{"formula": "RbSrBeBr5", "sg": "C2/c", "xc": "r2SCAN+SOC", "r2SCAN band gap with spin-orbit coupling [eV]": 5.09}
{"formula": "Ni3TiTe5", "sg": "Pm", "xc": "r2SCAN+rVV10", "computed bandgap energy [eV]": 0.00}
{"formula": "Sr3Al2TiO9", "sg": "P-3m1", "xc": "r²SCAN", "electronic density of states at the Fermi level N(EF) [per eV per atom]": 0.38}
{"formula": "InV(BF4)F2", "sg": "P1", "xc": "r2SCAN+U+rVV10", "magnetic Curie temperature [K]": 1.0, "mean-field transition temperature TMF [K]": 1.6, "Curie–Weiss θ [K]": 1.6, "magnon bandwidth W [meV]": 0.50, "spin-wave stiffness constant D [meV Å²]": 1.1, "exchange stiffness constant [pJ/m]": 0.01}